Calculated properties

Calculations on scandium telluride (Sc5Te2) (Cmcm) with r2SCAN+rVV10 yield an elastic shear modulus of 34 GPa and a Young's modulus E of 88 GPa.
Calculations on barium calcium phosphide (Ba2CaP2) (P21/c) with r2SCAN+rVV10 shifted to the HSE06 gap yield a calculated absorption edge offset above E_g of 0.13 eV, a photon energy hν at the 10 per micron onset of direct absorption of 2.51 eV, a coefficient of direct absorption for 589 nm light of 0.00 per μm and a limiting efficiency of a 0.5-micrometre-thick solar cell based on the direct absorption spectrum of 16.0 %.